Simulation summary

compound, space group, functional, unit cell volume (Z = 2) [Å³]
TaZr, No. 129, DFT-PBEsol, 79.48